Simulation summary

BaNi2Si in Pmmn, (001) surface, ending in Ba over Ni2Si
functional: DFT-r2SCAN
surface energy: 0.5 J/m²